Computed values

DFT (r2SCAN) run on monoclinic Ir3CoGe4 [Pm, No. 6] finished: average distance between Co and its 6 nearest neighbours = 2.450 Å, average distance between Ir and its 6 nearest neighbours = 2.519 Å